Simulation summary

Q: What does r2SCAN+rVV10 with HSE06 band edges give for the cubic TiN(100)/rhombohedral KPrTe₂(101̄4) contact (remark: this method failed a lab check: a barrier's change between two metals on one substrate; 4f levels left out)?
A: The electron Schottky barrier is 0.269 eV and the hole Schottky barrier is 1.33 eV.

Task: estimate the r2SCAN+rVV10 with HSE06 band edges result for the bcc Cr(100)/SnSe(010) (Cmcm) contact (remark: this method failed a lab check: a barrier's change between two metals on one substrate).
Answer: electron Schottky barrier 0.22 eV and hole Schottky barrier 0.27 eV

Q: What does r2SCAN with HSE06 band edges give for the Pd₃Sn–AlGaN₂(0001) interface (remark: this method failed its lab check)?
A: The electron Schottky barrier is 1.94 eV and the hole Schottky barrier is 2.25 eV.

Task: estimate the r2SCAN+rVV10 with HSE06 band edges result for the tetragonal Sn(100)/hexagonal K₃As(0001) contact (remark: this method failed a lab check: a barrier's change between two metals on one substrate).
Answer: electron Schottky barrier -0.493 eV and hole Schottky barrier 1.22 eV

Q: What does r2SCAN+rVV10 with HSE06 band edges give for the L12 VRh₃(100)/orthorhombic MgGeN₂(010) contact (remark: this method failed a lab check: a barrier's change between two metals on one substrate)?
A: The electron Schottky barrier is 1.42 eV and the hole Schottky barrier is 2.74 eV.

Q: What does r2SCAN+rVV10 with HSE06 band edges give for the tetragonal MoSi₂(110)/scheelite-type SrZnF₄(112) contact, fit 3 (remark: this method failed a lab check: a barrier's change between two metals on one substrate)?
A: The electron Schottky barrier is 2.36 eV and the hole Schottky barrier is 5.29 eV.

Task: estimate the r2SCAN+rVV10 with HSE06 band edges result for the tetragonal TaP(001)/orthorhombic La₄O₄Se₃(110) contact (remark: this method failed a lab check: a barrier's change between two metals on one substrate).
Answer: electron Schottky barrier 0.259 eV and hole Schottky barrier 1.97 eV

Task: estimate the r2SCAN+rVV10 with HSE06 band edges result for the orthorhombic YSi(001)/trigonal SrSb₂O₆(101̄2) contact (remark: this method failed a lab check: a barrier's change between two metals on one substrate).
Answer: electron Schottky barrier 0.22 eV and hole Schottky barrier 4.64 eV

Q: What does HSE06 hybrid DFT give for Ti dopant on the interfacial W site of the WSi₂(110)/Si(001) contact (1.12×10¹⁴ atoms/cm²) (remark: another sort of site lies lower; an idealized interface; the same calculation in r2SCAN failed its lab check)?
A: The barrier height for electrons (ΦB,n) is 0.79 eV and the SBH for holes is 0.36 eV.

Q: What does r2SCAN+rVV10 with HSE06 band edges give for a Pt(111)/ScN(001) (rock salt structure) stack?
A: The electron Schottky barrier is 0.17 eV.

Task: estimate the r2SCAN+rVV10 with HSE06 band edges result for Pm-3m Ti3AlN(110) on Pnma CaSnO3(001) (remark: this method failed a lab check: a barrier's change between two metals on one substrate).
Answer: electron Schottky barrier 0.10 eV and hole Schottky barrier 4.10 eV

Q: What does r2SCAN with HSE06 band edges give for the Au₃In–4H-SiC(0001̄) interface (remark: this method failed its lab check)?
A: The electron Schottky barrier is 2.22 eV and the hole Schottky barrier is 0.91 eV.

Q: What does r2SCAN+rVV10 with HSE06 band edges give for the CrSi2-type TaGe₂(101̄0)/SiO₂(100) (P4₁2₁2) contact (remark: this method failed a lab check: a barrier's change between two metals on one substrate)?
A: The electron Schottky barrier is 3.38 eV and the hole Schottky barrier is 4.18 eV.

Task: estimate the r2SCAN+rVV10 with HSE06 band edges result for an Al₃Sc(111)/ZnF₂(110) (rutile structure) stack.
Answer: electron Schottky barrier 0.99 eV

Task: estimate the r2SCAN with HSE06 band edges result for the TiSi–Si(100) interface, with interfacial Zr (remark: this method failed its lab check).
Answer: electron Schottky barrier 0.48 eV and hole Schottky barrier 0.64 eV

Task: estimate the r2SCAN with HSE06 band edges result for ScNiSi on O-terminated diamond(110) (remark: this method failed its lab check).
Answer: electron Schottky barrier 4.16 eV and hole Schottky barrier 1.14 eV